Crystal & Symmetry & Theory & Tuned share of exact exchange at short range [%] & Spread of the Wannier function that it's tuned on [Å²] \\
\hline
hexagonal CsMgCl$_3$ & P6$_3$/mmc, #194 & an optimally tuned hybrid (PBE-based) & 47.0 & 1.69 \\
ordered Mg$_{0.5}$Zn$_{0.5}$Se & P-4m2, #115 & an optimally tuned hybrid (PBE-based) & 39.2 & 2.28 \\
Rb$_2$AgAsS$_4$ & P-1, #2 & an optimally tuned hybrid (PBE-based) & 34.3 & 2.93 \\
KSrBiHfO$_6$ & F-43m, #216 & an optimally tuned hybrid (PBE-based) & 23.9 & 1.08 \\